First-principles data

Within PBEsol, orthorhombic intermetallic Sc2FeRuIn2 [Amm2, orthorhombic] (+3.6% uniaxial deformation along [100]) (remark: without LO-TO splitting) is found to have a highest zone-center phonon of 280 cm⁻¹.